Compound & Symmetry & Theory & Result \\
\hline
orthorhombic Ti-Cu-Zn compound TiCu₄Zn & No. 47 & DFT-r2SCAN & computed energy band gap 0.00 eV \\
hexagonal Fr-Zn-Bi compound FrZnBi & No. 187 & r2SCAN+rVV10 & electric field gradient V_zz at Fr -23.0 ×10²¹ V/m²; η_Q(Fr) 0.00; electric field gradient V_zz at Zn 9.79 ×10²¹ V/m²; η_Q(Zn) 0.00; unsigned quadrupole coupling constant (QCC) of Zn 28.9 MHz; max. NQR freq. (Zn) 8.67 MHz \\